Calculated properties

BaAgO2 (P4/mmm) by r2SCAN, harmonic -> lowest optical phonon at Γ (negative if imaginary) by r2SCAN 97 cm⁻¹, highest phonon at Γ without the LO shift by r2SCAN 484 cm⁻¹, lowest phonon among the waves that double the cell (negative if imaginary) by r2SCAN 59 cm⁻¹, most imaginary phonon (negative, or 0 if there is none) by r2SCAN 0 cm⁻¹, top of the phonon spectrum by r2SCAN 484 cm⁻¹, mean phonon frequency by r2SCAN 204 cm⁻¹
NaLiSrMgF6 (P21) by r2SCAN, harmonic -> lowest optical phonon at Γ (negative if imaginary) by r2SCAN 75 cm⁻¹, highest phonon at Γ without the LO shift by r2SCAN 534 cm⁻¹, lowest phonon among the waves that double the cell (negative if imaginary) by r2SCAN 51 cm⁻¹, most imaginary phonon (negative, or 0 if there is none) by r2SCAN 0 cm⁻¹, top of the phonon spectrum by r2SCAN 603 cm⁻¹, mean phonon frequency by r2SCAN 264 cm⁻¹
CaNiSi3 (I4mm) by r2SCAN, harmonic -> lowest optical phonon at Γ (negative if imaginary) by r2SCAN 154 cm⁻¹, highest phonon at Γ without the LO shift by r2SCAN 380 cm⁻¹, lowest phonon among the waves that double the cell (negative if imaginary) by r2SCAN 114 cm⁻¹, most imaginary phonon (negative, or 0 if there is none) by r2SCAN 0 cm⁻¹, top of the phonon spectrum by r2SCAN 383 cm⁻¹, mean phonon frequency by r2SCAN 241 cm⁻¹
La3Al (Pm-3m) by r2SCAN, harmonic -> lowest optical phonon at Γ (negative if imaginary) by r2SCAN 34 cm⁻¹, highest phonon at Γ without the LO shift by r2SCAN 148 cm⁻¹, lowest phonon among the waves that double the cell (negative if imaginary) by r2SCAN 19 cm⁻¹, most imaginary phonon (negative, or 0 if there is none) by r2SCAN 0 cm⁻¹, top of the phonon spectrum by r2SCAN 186 cm⁻¹, mean phonon frequency by r2SCAN 86 cm⁻¹
Ni2Ge (P-62m) by r2SCAN, harmonic -> lowest optical phonon at Γ (negative if imaginary) by r2SCAN 105 cm⁻¹, highest phonon at Γ without the LO shift by r2SCAN 292 cm⁻¹, lowest phonon among the waves that double the cell (negative if imaginary) by r2SCAN 66 cm⁻¹, most imaginary phonon (negative, or 0 if there is none) by r2SCAN 0 cm⁻¹, top of the phonon spectrum by r2SCAN 311 cm⁻¹, mean phonon frequency by r2SCAN 183 cm⁻¹